Ca1 N1 P1 Sr2 (P4/mmm, #123) by r2SCAN + SOC (remark: The undoped crystal's own electrons and holes change the coefficient by 10 μV/K or more up to 10¹⁹ per cm³ at 900 K, and the second set's often at heavier doping and lower temperature too. Those values hang on the gap, and on giving electrons and holes the same relaxation time. r2SCAN usually makes a gap too narrow. HSE06 gives these bands a gap of 1.06 eV) => Seebeck coefficient along a at zero doping and T = 600 K -132 μV/K, Seebeck coefficient along a at zero doping and T = 900 K -79 μV/K, intrinsic Seebeck coefficient along the c axis at 600 K -108 μV/K, intrinsic Seebeck coefficient along the c axis at 900 K -91 μV/K
As1 Ca4 O1 P1 (I4mm, #107) by r2SCAN + SOC => Seebeck coefficient along a at zero doping and T = 900 K -494 μV/K, intrinsic Seebeck coefficient along the c axis at 900 K 55 μV/K
Zr2Al4C5 (R-3m) by r2SCAN + SOC (remark: The undoped crystal's own electrons and holes change the coefficient by 10 μV/K or more up to 10²¹ per cm³ at 300 K, up to 10²¹ at 600 K and up to 10²¹ at 900 K, and the second set's often at heavier doping and lower temperature too. Those values, of which some even have their sign reversed, hang on the overlap, and on giving electrons and holes the same relaxation time. r2SCAN can close a real gap. HSE06 gives these bands no gap) => intrinsic Seebeck coefficient at room temperature -3 μV/K, intrinsic Seebeck coefficient at 600 K -5 μV/K, intrinsic Seebeck coefficient at 900 K -7 μV/K
Ag1 Se3 Sr1 Y1 (Cmcm, #63) by r2SCAN + SOC => Seebeck coefficient along a at zero doping and T = 900 K -370 μV/K, intrinsic Seebeck coefficient along the b axis at 900 K -172 μV/K, intrinsic Seebeck coefficient along the c axis at 900 K 395 μV/K
Ag2 Ba1 S4 Ti1 (I222, #23) by HSE06 + SOC => Seebeck coefficient along a at zero doping and T = 900 K 534 μV/K, intrinsic Seebeck coefficient along the b axis at 900 K 576 μV/K, intrinsic Seebeck coefficient along the c axis at 900 K 422 μV/K